RbFeCoAs2 (space group I-4m2) was studied in HSE, where its theoretical lowest direct bandgap equals 0.43 eV.
Within Boltzmann equation in r²SCAN, Ca2Tm3As3TeS (space group Cm) (temperature: 300) is found to have a Tr(κL)/3 (r2SCAN, T = 300 K) of 4.49 W/m-K, a lattice contribution to the thermal conductivity along the least conducting axis at room temperature, calculated by solving the BTE with the r²SCAN functional of 3.22 W/m-K, a highest-to-lowest directional ratio of lattice thermal conductivity κl at room temperature obtained by solving the BTE with r2SCAN force constants of 1.93, a mode-averaged phonon linewidth normalized by frequency at room temperature with the r2SCAN meta-GGA of 1.3 % and a relative coherence contribution to the lattice thermal conductivity at room temperature (BTE, r2SCAN) of 2.91 %.